| Crystal | Space group | Theory | Result |
|---|---|---|---|
| NbGaAl2 | I-4m2 | r²SCAN | states at the Fermi level per eV per atom of its element (Nb 4d) 0.49; states at the Fermi level per eV per atom of its element (Ga 4s) 0.002; states at the Fermi level per eV per atom of its element (Ga 4p) 0.024; states at the Fermi level per eV per atom of its element (Al 3p) 0.019 |
| trigonal Li₃PuSb₂ | P-3m1 | r²SCAN | states at the Fermi level per eV per atom of its element (Pu 6d) 0.010; states at the Fermi level per eV per atom of its element (Pu 5f) 0.44; states at the Fermi level per eV per atom of its element (Sb 5s) 0.00; states at the Fermi level per eV per atom of its element (Sb 5p) 0.006 |
| PdPtZnGa | F-43m | r²SCAN | states at the Fermi level per eV per atom of its element (Pd 4d) 0.30; states at the Fermi level per eV per atom of its element (Pt 5d) 0.32; states at the Fermi level per eV per atom of its element (Zn 3d) 0.009; states at the Fermi level per eV per atom of its element (Ga 4s) 0.079; states at the Fermi level per eV per atom of its element (Ga 4p) 0.43 |
| orthorhombic MnSb | Pmma | r²SCAN | states at the Fermi level per eV per atom of its element (Mn 3d) 0.51; states at the Fermi level per eV per atom of its element (Sb 5s) 0.026; states at the Fermi level per eV per atom of its element (Sb 5p) 0.29 |
| SrAu4In2Al | R-3m | r²SCAN | states at the Fermi level per eV per atom of its element (Sr 4d) 0.41; states at the Fermi level per eV per atom of its element (Au 5d) 0.067; states at the Fermi level per eV per atom of its element (In 5s) 0.095; states at the Fermi level per eV per atom of its element (In 5p) 0.34; states at the Fermi level per eV per atom of its element (Al 3p) 0.30 |
| cubic Th₇Pb | Fm-3m | r²SCAN | states at the Fermi level per eV per atom of its element (Th 6d) 0.99; states at the Fermi level per eV per atom of its element (Th 5f) 0.43; states at the Fermi level per eV per atom of its element (Pb 6s) 0.018; states at the Fermi level per eV per atom of its element (Pb 6p) 0.26 |
| HfZrRh4Zn2 | P4/mmm | r²SCAN | states at the Fermi level per eV per atom of its element (Hf 5d) 0.23; states at the Fermi level per eV per atom of its element (Zr 4d) 0.27; states at the Fermi level per eV per atom of its element (Rh 4d) 0.11; states at the Fermi level per eV per atom of its element (Zn 3d) 0.003 |
| orthorhombic MoFe₆Al₅ | Cmmm | r²SCAN | states at the Fermi level per eV per atom of its element (Mo 4d) 0.26; states at the Fermi level per eV per atom of its element (Fe 3d) 0.86; states at the Fermi level per eV per atom of its element (Al 3p) 0.13 |